DFT results

RhCoAsO₆ (P-31c) | r²SCAN+U | unit cell volume (Z = 2): 184.0 Å³
In₄K (I4/mmm) | DFT-r2SCAN | unit-cell volume: 299.5 Å³ | number of atoms in the cell: 10
Y₂N (P6₃mc) | PET-OMat-S (machine-learned potential) | conventional cell volume: 126.0 Å³ | number of atoms in the cell: 6
Ti₁₀Li₄NaB₂₄ (P6/mmm) | DFT-r2SCAN | conventional cell volume: 799.5 Å³ | number of formula units Z: 2 | volume per atom: 10.25 Å³
Co₄CuNi₂Pt (P4mm) | EAM (force field) | unit cell volume (8 atoms): 92.55 Å³
BeO (Pm-3n) | DFT-r2SCAN | volume of the unit cell: 100.4 Å³ | number of formula units Z: 6
MgS2 (R-3m) | WC | unit cell volume (hexagonal axes): 187.1 Å³ | number of formula units Z: 3
Cu₃V (Pm-3m) | DFT-PBEsol | unit cell volume (4 atoms): 49.39 Å³
CuAgZnSiSe4 (I-4) | DFT (LDA) | volume of the conventional unit cell: 352.3 Å³ | number of atoms in the cell: 16 | volume per atom: 22.02 Å³
GaCo₄Mn₃ (I4/mmm) | DFT-PBEsol (remark: doubtful: it relaxed to a cell whose proportions differ from the given one's by over 8%) | unit cell volume: 177.8 Å³ | number of formula units Z: 2 | volume per atom: 11.11 Å³
Al₂AsSb (R3m) | DFT-PBE | unit cell volume (hexagonal axes): 323.2 Å³ | number of formula units Z: 3
CuLu₂La (P4mm) | DFT-r2SCAN | volume of the unit cell (4 atoms): 106.7 Å³